First-principles data

Formula & Space group & System & Theory & Harmonic heat capacity at 298 K by r2SCAN [J/(mol K)] \\
\hline
CoNi$_{4}$Be$_{8}$ & C2/m, No. 12 & - & r²SCAN, harmonic, at constant volume & 239 \\
marcasite-type RuSb$_{2}$ & - & element: Sb & r²SCAN+rVV10, harmonic, at constant volume & 70.5 \\
Sr7In3O2 & Cmmm & - & r²SCAN, harmonic, at constant volume & 288 \\
Y$_{5}$Hf$_{3}$N$_{8}$ & R-3m, No. 166 & - & r²SCAN, harmonic, at constant volume & 323 \\